First-principles data

compound & symmetry & method & remark & mixing energy relative to Ga$_{2}$AlN$_{2}$P and Ga$_{2}$AlN$_{2}$Sb in the Imm2 structure [meV/atom] \\
\hline
Ga4Al2N4SbP & Cm & HISS+SOC & doubtful: the cell and its end members may not have kept one structure & 36.03 \\